TiTa2NbB4 (space group #25) by DFT (r2SCAN) => bulk modulus K 273 GPa
BaPd6Sn4 (space group #187) by DFT (r2SCAN) => modulus of elasticity in shear 23.9 GPa, elastic modulus 66.9 GPa, negative ratio of transverse to axial strain 0.40, crystallographic density Dx 9.37 g cm⁻³, bulk modulus 108 GPa, universal anisotropy factor AU 0.28
Ba7CaIr2O12 (space group #155), (11-20) face, top layer 2 Ba, then 2 O, from the bulk band edges by hybrid DFT (HSE06) (remark: The ionisation energy lies outside the usual range, so it may be wrong) => surface IP 2.80 eV
beta-Ga2O3, Be_Ga–Zn_Ga by hybrid DFT (HSE06) => pair binding energy for EF = Ev + Eg/2 (> 0 is attractive) -0.33 eV, pair binding energy for n-type limit, EF = Ec (> 0 is attractive) -0.33 eV, pair binding energy for neutral defects (> 0 is attractive) 0.74 eV
Pd2PtSn8 (space group #2) by DFT (r2SCAN) => electric field gradient Vzz at Pd -3.00 ×10²¹ V/m², EFG asymmetry parameter η at the Pd site 0.90, magnitude of CQ(Pd) 48.0 MHz, highest NQR transition frequency for Pd 12.9 MHz
La2S3 (space group #11) by r2SCAN+rVV10 => average QTAIM atomic volume of La 21.3 Å^3, average QTAIM atomic volume of S 30.9 Å^3
RaAg2SiTe4 (space group I222) by DFT (PBEsol) => formation energy -0.46 eV per atom
Zr2Mn3Ge (space group #12) by DFT (r2SCAN) => magnitude of CQ(Ge) 10.9 MHz, highest NQR transition frequency for Ge 1.81 MHz